Simulation summary

| Crystal | Symmetry | System | Theory | Result |
|---|---|---|---|---|
| Zn$_{2}$MgLa$_{2}$ | P4/mbm | - | r²SCAN | energy above the hull (EAH) 43 meV atom⁻¹; cohesive energy 2.76 eV per atom; Fermi-level density of states 0.88 per eV per atom; γ$_{bare}$ 10.35 mJ/(mol K²); ρ 5.32 g/cc |
| Cd$_{3}$SrO$_{4}$ | R$\bar{3}$c | element: Sr | harmonic phonons in HSE06 (as a correction to r²SCAN's) | upper edge divided by lower edge of the lowest-frequency gap in the HSE06 phonon spectrum (set to 1 without a gap) 1.02; harmonic ZPVE at the HSE06 level 40.5 meV atom⁻¹; lattice vibrational entropy at 298 K from HSE06 harmonic phonons 240.0 J/(mol K); HSE06 harmonic constant-volume heat capacity C$_{V}$ at 298 K 177.6 J/(mol K); average vibrational frequency of Sr (HSE06) 176 cm-1; average force constant of strontium (HSE06) 188 N/m |
| half-Heusler ErNiSb | F-43m | (110) surface, 6.6 Å film | PBEsol+DMFT | electronic specific-heat coefficient γ 1.659 mJ/(mol K²) |